First-principles data

formula & symmetry & method & mean hole effective mass mh* [m_0] \\
\hline
BiSbS3 & C2/m, no. 12 & r²SCAN, without spin-orbit coupling, averaged at 300 K & 1.47 \\